compound  symmetry  functional  cell volume per atom [Å³ per atom]
strontium tungsten sulfide SrW<sub>2</sub>S<sub>6</sub>  C2/m, no. 12  PET-OMAD-S (machine-learned potential)  23.1